We ran DFT-HSE06 on CsAuCdTe₂ [Cmme] and found that its frequency of the lowest Γ-point optical mode (negative values denote imaginary frequencies) is 24.54 cm^-1. When Hf₂CSb [P6₃/mmc] is calculated with DFT-PBEsol, the frequency of the lowest Γ-point optical mode (negative values denote imaginary frequencies) is 59.12 cm^-1, the 300 K lattice-scattering resistivity in the basal plane is 16.11 μΩ cm, the c-axis resistivity due to electron-phonon scattering at 300 K is 28.80 μΩ cm, the electron-phonon coupling strength λ is 0.462 and the electronic mean free path at T = 300 K is 6.811 nm. When InGa₃Sb₄ [R3m] is calculated with DFT-r2SCAN, the frequency of the lowest Γ-point optical mode (negative values denote imaginary frequencies) is 32.94 cm^-1. We ran SOGGA on In5As4Sb [I-4m2] (+0.8% uniaxial strain along [001]) and found that its frequency of the lowest Γ-point optical mode (negative values denote imaginary frequencies) is 32.79 cm^-1. We ran DFT-PBEsol on Sr2ScNbO6 [R-3] and found that its frequency of the lowest Γ-point optical mode (negative values denote imaginary frequencies) is -39.63 cm^-1. When Ba₂IrRhNb₂F₂ [P4̄m2] is calculated with PET-MAD-S 1.6 (machine-learned potential), the frequency of the lowest Γ-point optical mode (negative values denote imaginary frequencies) is -123.7 cm^-1. We ran PET-OMAD-S (machine-learned potential) on InAl2GaN2Sb2 [Pm] and found that its frequency of the lowest Γ-point optical mode (negative values denote imaginary frequencies) is 62.61 cm^-1. We ran DFT-HSE06 on InGa₃P₃As [R3m] ((0001) biaxial strain, ε = -1%) and found that its frequency of the lowest Γ-point optical mode (negative values denote imaginary frequencies) is 47.41 cm^-1.